DFT results

1. LaScBiAlO₆ (R3): SevenNet-0 (machine-learned potential) volume of the unit cell (hexagonal axes) 401.8 Å³, number of formula units Z 3
2. Ti₄CoAu intermetallic (P4/mmm): SevenNet-0 (machine-learned potential) unit-cell volume 93.92 Å³, number of formula units Z 1
3. Ba4SnGeSeS7 (P1): PBEsol volume of the conventional unit cell 393.7 Å³, number of atoms in the cell 14
4. PbTaSe₂ (lead tantalum selenide) (P-6m2): vdW-DF-cx unit cell volume (Z = 1) 95.48 Å³
5. Na₂₃In(CN₂)₁₂ (Cm): r2SCAN volume of the conventional unit cell 1573 Å³, number of atoms in the cell 120, volume per atom 13.11 Å³
6. Ga₂₇As₂₆N (P1): HSEsol unit cell volume 1174 Å³, number of formula units Z 1
7. BaSrHfTiO₆ (Pmmm): PET-OMAD-S (machine-learned potential) cell volume V (10 atoms) 130.9 Å³
8. cubic perovskite PbHfO₃: PET-OMAD-S (machine-learned potential) unit cell volume (Z = 1) 69.38 Å³